With r²SCAN, we obtain for Y<sub>5</sub>ScIr<sub>6</sub> (space group Cmmm, orthorhombic) a ρλ along the worst axis of 22.1 ×10⁻¹⁶ Ω m².